First-principles data

CuTe2Y (P3m1), temperature: 600, bands: hse06, carriers: electrons, doping: 19 | strained cells' stresses (r2SCAN+rVV10) | P-wave modulus (AMSET input): 93 GPa
Ba4O6Ti (R-3c) | strained cells' stresses (r2SCAN) | P-wave modulus (AMSET input): 140 GPa
chalcopyrite As2MgSn | strained cells' stresses (r2SCAN) | P-wave modulus (AMSET input): 87 GPa
Cu2O8Sr5 (I4/mmm) | strained cells' stresses (r2SCAN+U) | P-wave modulus (AMSET input): 170 GPa